First-principles data

* Nb3W4Cr in P4/mmm: r2SCAN ρλ figure of merit along the worst transport axis 12.1 ×10⁻¹⁶ Ω m²